Computed values

SnGe₃O₈ (#5) by r²SCAN → unit cell volume (24 atoms) 367.4 Å³, volume per atom 15.31 Å³
WY₂O₆ (#12) by PET-OMat-S (machine-learned potential) → unit cell volume (36 atoms) 486.6 Å³
Ni₂RuPtSi₄ (#6) by GGA-PBEsol → unit cell volume 103.2 Å³, number of formula units Z 1, volume per atom 12.91 Å³
tetragonal TiCaO₃ by r²SCAN → unit cell volume 225.0 Å³, number of atoms in the cell 20, volume per atom 11.25 Å³
ZnCd₄S₃Te₂ (#160) by Stillinger-Weber (force field) → unit cell volume (hexagonal axes) 804.9 Å³, number of atoms in the cell 30
Ba₄N₂HCl (#166) by r2SCAN+rVV10 → unit cell volume (hexagonal axes) 609.1 Å³, number of atoms in the cell 24
hexagonal diamond Sn by optB88-vdW → unit cell volume 149.0 Å³, number of atoms in the cell 4, volume per atom 37.25 Å³
Cd₆S₅Se (#156) by optB88-vdW → unit cell volume 320.8 Å³, number of formula units Z 1